Simulation summary

Crystal, Space group, Case, Functional, Remark, Result
Lu1 O6 Pa1 Sr2, P21/c, -, r2SCAN, -, absolute value of eQV_zz/h at the lutetium nucleus 365 MHz; highest-frequency Lu NQR line 77.7 MHz; zz component of the Pa electric-field-gradient tensor in its principal axis system 11.2 ×10²¹ V/m²; EFG asymmetry parameter η at the Pa site 0.24
diamond cubic Si, Fd-3m, Cu interstitial defect (Cu_i), HSE06, shallow levels aren't counted, q_max (most positive stable charge) 1 e; minimum stable charge 0 e